Simulation summary

r²SCAN+rVV10 gives AlAs(110) (F-43m) covered by AlGa3N4(010) (Cm) [wurtzite (11-20)] an ideal work of separation (W_sep) of 1.35 J/m^2, a minimum interfacial distance of 1.86 Å and a dipole potential step across the interface of -0.211 eV.
r²SCAN+rVV10 gives MgPd(110) (Pm-3m) covered by LaTe(100) (Fm-3m) an ideal work of separation (W_sep) of 1.50 J/m^2, a minimum interfacial distance of 2.81 Å and a contact potential across the interface of -1.35 eV.
r²SCAN+rVV10 gives LaAlO3(110) (Pm-3m) covered by ZnS(110) (F-43m) an ideal work of separation (W_sep) of 1.37 J/m^2, a minimum interfacial distance of 2.00 Å and a dipole potential step across the interface of 1.45 eV.
r²SCAN+rVV10 gives P63/mmc Ti(0001) on P6222 NbGe2(0001) an ideal work of separation (W_sep) of 4.90 J/m^2, a minimum interfacial distance of 2.67 Å and a contact potential across the interface of 0.49 eV.
r²SCAN+rVV10 gives NbN(10-11) (P-6m2) covered by Bi3Se4(0001) (R-3m), coincidence cell 2 an ideal work of separation (W_sep) of 2.87 J/m^2, a minimum interfacial distance of 2.56 Å and a contact potential across the interface of 0.987 eV.
r²SCAN+rVV10 predicts that Fm-3m ScSe(100) on Pbam PbZrO3(001) (remark: this method failed a lab check: work of separation) has an ideal work of separation (W_sep) of 1.02 J/m^2.
r²SCAN+rVV10 gives GeSb2Te4(0001) (R-3m) covered by Ar(111) (Fm-3m) an ideal work of separation (W_sep) of 0.121 J/m^2, a minimum interfacial distance of 3.94 Å and a dipole potential step across the interface of -0.0772 eV.
r²SCAN+rVV10 predicts that Cu(100) (Fm-3m) covered by Th(100) (Fm-3m) has an ideal work of separation (W_sep) of 2.93 J/m^2, a minimum interfacial distance of 3.00 Å and a contact potential across the interface of -1.13 eV.
r²SCAN+rVV10 gives two-layer La2GeI2 (bulk space group 166) a work of adhesion (W_ad) of 0.204 J/m^2, a shear stiffness of 9.1 GPa/nm and a vertical separation Δz from the lower layer's top atom to the upper layer's bottom atom of 3.361 Å.
r²SCAN+rVV10 predicts that P63mc ZnO(10-10) on I-42d ZnCN2(110) has an ideal work of separation (W_sep) of 0.943 J/m^2, a minimum interfacial distance of 1.97 Å and a dipole potential step across the interface of -0.430 eV.
r²SCAN+rVV10 gives CuGaS2(110) (I-42d) covered by RbCl(110) (Fm-3m) an ideal work of separation (W_sep) of 0.319 J/m^2, a minimum interfacial distance of 2.29 Å and a dipole potential step across the interface of -1.88 eV.
r²SCAN+rVV10 gives P21/c La2SiO5(100) on R-3m BaSiF6(10-10) an ideal work of separation (W_sep) of 0.58 J/m^2, a minimum interfacial distance of 2.62 Å and a dipole potential step across the interface of -1.07 eV.
r²SCAN+rVV10 gives NaMgF3(001) (Pnma) covered by AlP(110) (F-43m) an ideal work of separation (W_sep) of 1.28 J/m^2, a minimum interfacial distance of 1.81 Å and a dipole potential step across the interface of 1.76 eV.
r²SCAN+rVV10 gives P-3m1 Sc2C(0001) on R-3m PtCoO2(0001) an ideal work of separation (W_sep) of 6.30 J/m^2, a minimum interfacial distance of 2.00 Å and a contact potential across the interface of -3.54 eV.
r²SCAN+rVV10 gives SiC(100) (F-43m) covered by Ca3SnO(100) (Pm-3m) an ideal work of separation (W_sep) of 2.41 J/m^2, a minimum interfacial distance of 1.60 Å and a dipole potential step across the interface of -2.87 eV.
r²SCAN+rVV10 predicts that TiC(100) (Fm-3m) covered by Pt2Si(100) (I4/mmm) has an ideal work of separation (W_sep) of 2.53 J/m^2, a minimum interfacial distance of 1.85 Å and a contact potential across the interface of 0.80 eV.
r²SCAN+rVV10 predicts that CaPtO3(010) (Cmcm) covered by Ar(111) (Fm-3m), coincidence cell 2 has an ideal work of separation (W_sep) of 0.295 J/m^2, a minimum interfacial distance of 3.16 Å and a dipole potential step across the interface of -0.415 eV.
r²SCAN+rVV10 gives AuSn4(010) (Ccce) covered by YB2(10-11) (P6/mmm) an ideal work of separation (W_sep) of 1.73 J/m^2, a minimum interfacial distance of 2.25 Å and a contact potential across the interface of -1.09 eV.
r²SCAN+rVV10 predicts that BaAl2O4(0001) (P6322) covered by Ta(111) (Im-3m) (remark: this method failed a lab check: work of separation) has an ideal work of separation (W_sep) of 2.17 J/m^2.
r²SCAN+rVV10 gives Ca4P2O(101) (I4/mmm) covered by Cu2HgSiSe4(010) (Pmn21) an ideal work of separation (W_sep) of 1.03 J/m^2, a minimum interfacial distance of 2.13 Å and a dipole potential step across the interface of 1.86 eV.
r²SCAN+rVV10 predicts that PbSe(100) (Fm-3m) covered by LaPd3(100) (Pm-3m) (remark: this method failed a lab check: work of separation) has an ideal work of separation (W_sep) of 1.62 J/m^2.
r²SCAN+rVV10 predicts that P63/mmc MoTe2(0001) on P42/nmc ZrO2(101) has an ideal work of separation (W_sep) of 0.51 J/m^2, a minimum interfacial distance of 3.26 Å and a dipole potential step across the interface of -0.50 eV.
r²SCAN+rVV10 predicts that InSbS3(001) (Pnma) covered by Ir(110) (Fm-3m) (remark: this method failed a lab check: work of separation) has an ideal work of separation (W_sep) of 2.10 J/m^2.
r²SCAN+rVV10 predicts that Fm-3m ThGe(100) on P4/mbm Nb3B2(110) has an ideal work of separation (W_sep) of 3.13 J/m^2, a minimum interfacial distance of 2.41 Å and a contact potential across the interface of -0.88 eV.
r²SCAN+rVV10 predicts that ScN(100) (Fm-3m) covered by MgF2(100) (P42/mnm) has an ideal work of separation (W_sep) of 0.69 J/m^2, a minimum interfacial distance of 2.16 Å and a dipole potential step across the interface of 1.07 eV.
r²SCAN+rVV10 gives I4/mcm W5Si3(101) on Pnna SnWO4(010) (remark: this method failed a lab check: work of separation) an ideal work of separation (W_sep) of 1.73 J/m^2.
r²SCAN+rVV10 gives RbHoS2(10-14) (R-3m) covered by TaO2(100) (P42/mnm) (remark: this method failed a lab check: work of separation) an ideal work of separation (W_sep) of 0.79 J/m^2.
r²SCAN+rVV10 gives R-3m RbHoSe2(10-14) on Fm-3m BaF2(110), fit 2 an ideal work of separation (W_sep) of 0.693 J/m^2, a minimum interfacial distance of 2.23 Å and a dipole potential step across the interface of 1.79 eV.
r²SCAN+rVV10 gives CdS(110) (F-43m) covered by CuI(110) (F-43m) an ideal work of adhesion of 0.85 J/m^2, a minimum distance across the interface of 2.21 Å and a potential energy step across the interfacial dipole layer of -0.10 eV.
r²SCAN+rVV10 predicts that Fm-3m MgO(100) on Fm-3m GeTe(100) has an ideal work of separation (W_sep) of 0.422 J/m^2, a minimum interfacial distance of 3.21 Å and a dipole potential step across the interface of 0.123 eV.
r²SCAN+rVV10 predicts that NaI(100) (Fm-3m) covered by MoS2(0001) (P63/mmc) has an ideal work of separation (W_sep) of 0.229 J/m^2, a minimum interfacial distance of 3.64 Å and a dipole potential step across the interface of 0.0527 eV.
r²SCAN+rVV10 predicts that Fm-3m CaF2(111) on R-3m Bi2Te2Se(0001) has an ideal work of separation (W_sep) of 0.203 J/m^2, a minimum interfacial distance of 3.25 Å and a dipole potential step across the interface of -0.157 eV.